1. trigonal Pb2GeSTe2 [P3m1]: GGA-PBEsol volume of the unit cell 169.4 Å³, number of atoms in the cell 6
2. monoclinic ScInO3 [Cm]: MACE-MPA-0 (machine-learned potential) conventional cell volume (Z = 4) 260.1 Å³, volume per atom 13.01 Å³
3. cubic Sn15MoTe16 [Im-3m]: r2SCAN+rVV10 cell volume V (Z = 2) 1996 Å³
4. monoclinic InAl3O6 [Cm]: SevenNet-0 (machine-learned potential) volume of the unit cell 217.5 Å³, number of formula units Z 2
5. tetragonal SrMgAu5 [I-4m2]: GGA-PBEsol volume of the conventional unit cell (Z = 2) 274.5 Å³
6. trigonal ordered Mg0.25Cd0.75Se0.25Te0.75 [P3m1]: rMS-RPBEl unit cell volume 272.4 Å³, number of atoms in the cell 8
7. Mg3AuAg2 [P4/mmm]: HSE06 hybrid DFT cell volume (6 atoms) 109.4 Å³
8. double perovskite La2ZnPtO6: r2SCAN meta-GGA unit-cell volume 252.7 Å³, number of formula units Z 2
9. monoclinic Ge2SiAs3 [C2/m]: r2SCAN meta-GGA volume of the unit cell 593.5 Å³, number of atoms in the cell 24, volume per atom 24.73 Å³
10. TlAsS2 [P21/c]: revPBE (remark: it relaxed far from the starting structure) volume of the unit cell (Z = 8) 1171 Å³
11. Ca3Mg3Ag5Au [Cm]: PET-OMat-S (machine-learned potential) unit cell volume 552.6 Å³, number of formula units Z 2
12. orthorhombic magnesium sulfate (MgSO4) [Pnma]: r2SCAN meta-GGA conventional cell volume (24 atoms) 272.6 Å³, volume per atom 11.36 Å³